compound  symmetry  functional  result
CrB-type SiY  #63  r2SCAN  EFG tensor eigenvalue Vzz for Y -1.96 ×10²¹ V/m²; EFG asymmetry parameter η at the Y site 0.05; EFG tensor eigenvalue Vzz for Si -2.79 ×10²¹ V/m²; EFG asymmetry parameter η at the Si site 0.62
Sc2Ga3Al  Fmmm  r2SCAN  EFG tensor eigenvalue Vzz for Al 1.85 ×10²¹ V/m²; EFG asymmetry parameter η at the Al site 0.04; Al quadrupolar coupling magnitude 6.57 MHz; highest pure quadrupole resonance frequency of aluminum 1.97 MHz
orthorhombic CdCu2GeSe4  -  r2SCAN  EFG tensor eigenvalue Vzz for Cu -1.52 ×10²¹ V/m²; EFG asymmetry parameter η at the Cu site 0.85; Cu quadrupolar coupling magnitude 8.11 MHz; highest pure quadrupole resonance frequency of copper 4.51 MHz; EFG tensor eigenvalue Vzz for Cd 1.69 ×10²¹ V/m²; EFG asymmetry parameter η at the Cd site 0.30
K10Sn12Sr  #217  r2SCAN  EFG tensor eigenvalue Vzz for Sr 0.00 ×10²¹ V/m²; EFG tensor eigenvalue Vzz for Sn -9.54 ×10²¹ V/m²; EFG asymmetry parameter η at the Sn site 0.90
Ag2Rb2SnTe4  #42  r2SCAN+rVV10  EFG tensor eigenvalue Vzz for Sn -0.89 ×10²¹ V/m²; EFG asymmetry parameter η at the Sn site 0.59
AgBr3ClTl2  #38  r2SCAN+rVV10  EFG tensor eigenvalue Vzz for Tl -2.00 ×10²¹ V/m²; EFG asymmetry parameter η at the Tl site 0.85; EFG tensor eigenvalue Vzz for Ag 6.55 ×10²¹ V/m²; EFG asymmetry parameter η at the Ag site 0.12; EFG tensor eigenvalue Vzz for Cl 11.5 ×10²¹ V/m²; EFG asymmetry parameter η at the Cl site 0.15
AlPt2SnSr  #129  r2SCAN  EFG tensor eigenvalue Vzz for Sn -2.04 ×10²¹ V/m²; EFG asymmetry parameter η at the Sn site 0.00
La2ScTiS6  P21/c  r2SCAN  EFG tensor eigenvalue Vzz for La -7.67 ×10²¹ V/m²; EFG asymmetry parameter η at the La site 0.22; La quadrupolar coupling magnitude 38.2 MHz; highest pure quadrupole resonance frequency of lanthanum 8.15 MHz; EFG tensor eigenvalue Vzz for Sc 1.33 ×10²¹ V/m²; EFG asymmetry parameter η at the Sc site 0.35